Compound  Space group  System  Method  Remark  Result
rhombohedral CsHoS2  R-3m  electrons  HSE06  -  thermoelectric power (TEP) at 900 K with doping of 1e+18 per cubic centimetre -651 μV K⁻¹; thermoelectric power (TEP) at 900 K with doping of 1e+19 per cubic centimetre -454 μV K⁻¹; thermoelectric power (TEP) at 900 K with doping of 1e+20 per cubic centimetre -260 μV K⁻¹; thermoelectric power (TEP) at 900 K with doping of 1e+21 per cubic centimetre -98 μV K⁻¹
triclinic K2Zn(H2P2O7)2·2H2O  P-1  electrons  HSE06 with spin–orbit coupling  -  thermoelectric power (TEP) at 900 K with doping of 1e+18 per cubic centimetre -551 μV K⁻¹; thermoelectric power (TEP) at 900 K with doping of 1e+19 per cubic centimetre -354 μV K⁻¹; thermoelectric power (TEP) at 900 K with doping of 1e+20 per cubic centimetre -169 μV K⁻¹
orthorhombic Cd3Zn2TeSe4  Imm2  holes  HSE06 with spin–orbit coupling  -  thermoelectric power (TEP) at 900 K with doping of 1e+18 per cubic centimetre 605 μV K⁻¹; thermoelectric power (TEP) at 900 K with doping of 1e+19 per cubic centimetre 408 μV K⁻¹; thermoelectric power (TEP) at 900 K with doping of 1e+20 per cubic centimetre 211 μV K⁻¹; thermoelectric power (TEP) at 900 K with doping of 1e+21 per cubic centimetre 47 μV K⁻¹
MgSc2HfS6  R3  holes  r²SCAN with spin–orbit coupling  -  thermoelectric power (TEP) at 900 K with doping of 1e+18 per cubic centimetre 706 μV K⁻¹; thermoelectric power (TEP) at 900 K with doping of 1e+19 per cubic centimetre 509 μV K⁻¹; thermoelectric power (TEP) at 900 K with doping of 1e+20 per cubic centimetre 317 μV K⁻¹; thermoelectric power (TEP) at 900 K with doping of 1e+21 per cubic centimetre 156 μV K⁻¹
orthorhombic GaBF4  Pnma  holes  HSE06 with spin–orbit coupling  The holes are so heavy that they may hop rather than move in bands, which the calculation assumes  thermoelectric power (TEP) at 900 K with doping of 1e+18 per cubic centimetre 878 μV K⁻¹; thermoelectric power (TEP) at 900 K with doping of 1e+19 per cubic centimetre 680 μV K⁻¹; thermoelectric power (TEP) at 900 K with doping of 1e+20 per cubic centimetre 482 μV K⁻¹; thermoelectric power (TEP) at 900 K with doping of 1e+21 per cubic centimetre 284 μV K⁻¹
monoclinic PtGeS3  C2/m  holes  r²SCAN with spin–orbit coupling  -  thermoelectric power (TEP) at 900 K with doping of 1e+18 per cubic centimetre 670 μV K⁻¹; thermoelectric power (TEP) at 900 K with doping of 1e+19 per cubic centimetre 476 μV K⁻¹; thermoelectric power (TEP) at 900 K with doping of 1e+20 per cubic centimetre 282 μV K⁻¹
Si2BP  I-42d  electrons  r²SCAN with spin–orbit coupling  The undoped crystal's own electrons and holes change the coefficient by 10 μV/K or more up to 10¹⁸ per cm³ at 600 K and up to 10¹⁹ at 900 K, and the second set's often at heavier doping and lower temperature too. Those values hang on the gap, and on giving electrons and holes the same relaxation time. r2SCAN usually makes a gap too narrow. HSE06 gives these bands a gap of 0.93 eV  thermoelectric power (TEP) at 900 K with doping of 1e+18 per cubic centimetre -58 μV K⁻¹; thermoelectric power (TEP) at 900 K with doping of 1e+19 per cubic centimetre -319 μV K⁻¹; thermoelectric power (TEP) at 900 K with doping of 1e+20 per cubic centimetre -225 μV K⁻¹; thermoelectric power (TEP) at 900 K with doping of 1e+21 per cubic centimetre -80 μV K⁻¹
orthorhombic In3AsSe3  Pmn2_1  holes  HSE06 with spin–orbit coupling  -  thermoelectric power (TEP) at 900 K with doping of 1e+18 per cubic centimetre 621 μV K⁻¹; thermoelectric power (TEP) at 900 K with doping of 1e+19 per cubic centimetre 467 μV K⁻¹; thermoelectric power (TEP) at 900 K with doping of 1e+20 per cubic centimetre 271 μV K⁻¹; thermoelectric power (TEP) at 900 K with doping of 1e+21 per cubic centimetre 98 μV K⁻¹